| Formula | Space group | Functional | Anisotropy constant K [MJ/m³] | Anisotropy energy E_ani [meV per magnetic atom] | Spin part of the magnetisation [T] |
|---|---|---|---|---|---|
| rhombohedral Cr3 Pd1 Te8 | #166 | r2SCAN + SOC | -0.78 | -0.52 | 0.28 |